Calculated properties

formula & space group & system & functional & mean density of states in a window of roughly ±0.2 eV centred on E$_F$ [states/eV per atom] \\
\hline
Mn$_2$B (manganese boride) & I4/mcm, no. 140 & at p = 2 GPa & SCAN & 0.772 \\
intermetallic BaCa & P4/nmm, no. 129 & (101) facet, 8.3-Å-thick slab & HISS & 1.130 \\